First-principles data

Cmcm ZrSi2(010) on Pnma PdSi(011) by r²SCAN+rVV10 => shortest interfacial contact distance 2.48 Å
SiO₂(110) (I4̄2d) covered by hexagonal InGaO₃(0001) by r²SCAN+rVV10 => shortest interfacial contact distance 1.60 Å
cubic Si(100) covered by hexagonal Nb₃Te₄(101̄0) by r²SCAN+rVV10 => shortest interfacial contact distance 2.51 Å, interface dipole barrier -1.42 eV
rock-salt LiH(100) covered by monoclinic NbAs₂(201̄) by r²SCAN+rVV10 => shortest interfacial contact distance 1.84 Å, interface dipole barrier 0.861 eV
tetragonal SnO₂(110) covered by tetragonal NbTe₄(100) by r²SCAN+rVV10 => shortest interfacial contact distance 2.16 Å, interface dipole barrier -1.08 eV
cubic GeTe(100) covered by tetragonal Ti₅Si₄(001) by r²SCAN+rVV10 => shortest interfacial contact distance 2.45 Å, interface dipole barrier -0.752 eV
trigonal SnSe₂(0001) covered by cubic ZrRh₃(100) by r²SCAN+rVV10 => shortest interfacial contact distance 2.32 Å, interface dipole barrier -0.609 eV
Pm-3m LaSn3(110) on F-43m CdS(110) by r²SCAN+rVV10 => shortest interfacial contact distance 2.75 Å, interface dipole barrier -1.40 eV
tetragonal CuInS₂(110) covered by L12 VIr₃(110) by r²SCAN+rVV10 => shortest interfacial contact distance 2.26 Å, interface dipole barrier -0.11 eV
monoclinic Y₂Si₂O₇(110) covered by tetragonal CoPt(100) by r²SCAN+rVV10 => shortest interfacial contact distance 2.00 Å, interface dipole barrier 1.22 eV
cubic Si(100) covered by hexagonal SrCuAs(101̄0) by r²SCAN+rVV10 => shortest interfacial contact distance 2.30 Å, interface dipole barrier -1.15 eV
hexagonal Zr(0001) covered by tetragonal NbP(001), fit 4 by r²SCAN+rVV10 => shortest interfacial contact distance 2.75 Å
P63/mmc Ru(0001) on P42/mnm MgTa2O6(101) by r²SCAN+rVV10 => shortest interfacial contact distance 2.06 Å, interface dipole barrier 0.83 eV
cubic PbSe(110) covered by cubic Nb₃Pt(110) by r²SCAN+rVV10 => shortest interfacial contact distance 2.57 Å
tetragonal PbTiO₃(210) covered by orthorhombic Sr₂In₂O₅(100) by r²SCAN+rVV10 => shortest interfacial contact distance 1.81 Å, interface dipole barrier -1.34 eV
tetragonal AgAuF₄(101) covered by fcc Au(100) by r²SCAN+rVV10 => shortest interfacial contact distance 2.18 Å, interface dipole barrier -2.07 eV
chalcopyrite MgGeAs₂(110) covered by monoclinic TaSe₃(102̄), fit 2 by r²SCAN+rVV10 => shortest interfacial contact distance 2.47 Å, interface dipole barrier 0.397 eV
orthorhombic Sn₂S₃(001) covered by fcc Pt(111) by r²SCAN+rVV10 => shortest interfacial contact distance 2.23 Å, interface dipole barrier 1.00 eV
tetragonal PbTiO₃(210) covered by cation-ordered rock-salt Li₃NbO₄(100) by r²SCAN+rVV10 => shortest interfacial contact distance 1.91 Å, interface dipole barrier -0.52 eV
cubic KBr(100) covered by cubic RhSi(100) by r²SCAN+rVV10 => shortest interfacial contact distance 2.79 Å, interface dipole barrier 1.53 eV
rhombohedral BaGeF₆(011̄2) covered by rhombohedral IrF₃(101̄4) by r²SCAN+rVV10 => shortest interfacial contact distance 2.07 Å
monoclinic SrGa₄O₇(110) covered by hcp Lu(101̄0) by r²SCAN+rVV10 => shortest interfacial contact distance 2.13 Å, interface dipole barrier 0.63 eV
tetragonal HgCdTe₂(100) [zincblende (110)] covered by orthorhombic PdGe(101) by r²SCAN+rVV10 => shortest interfacial contact distance 2.64 Å, interface dipole barrier 0.19 eV
Pm-3m HfRu(111) on R-3m RbDyS2(10-14) by r²SCAN+rVV10 => shortest interfacial contact distance 2.38 Å, interface dipole barrier 1.79 eV
monoclinic In₂Ge₂O₇(010) covered by tetragonal Ta₂Se(001) by r²SCAN+rVV10 => shortest interfacial contact distance 2.82 Å, interface dipole barrier -1.03 eV
cubic RbI(100) covered by α-Pt₂Si(100) by r²SCAN+rVV10 => shortest interfacial contact distance 2.85 Å, interface dipole barrier 2.10 eV
tetragonal Ca₃BN₃(110) covered by γ′-Cu₃Al(001) by r²SCAN+rVV10 => shortest interfacial contact distance 1.89 Å, interface dipole barrier 2.29 eV
hexagonal Mg(0001) covered by TaN(112̄0) (P6̄2m) by r²SCAN+rVV10 => shortest interfacial contact distance 2.08 Å
tetragonal Ga₂AsP(001) [zincblende (100)] covered by cubic YP(100) by r²SCAN+rVV10 => shortest interfacial contact distance 2.75 Å, interface dipole barrier -1.03 eV
P63mc InN(0001)A on R-3m RbHoS2(0001) by r²SCAN+rVV10 => shortest interfacial contact distance 2.77 Å
cubic AlP(100) covered by monoclinic Co₂Al₉(001) by r²SCAN+rVV10 => shortest interfacial contact distance 2.23 Å, interface dipole barrier -1.79 eV
cubic RbF(100) covered by rock-salt ThP(100) by r²SCAN+rVV10 => shortest interfacial contact distance 2.73 Å, interface dipole barrier 3.07 eV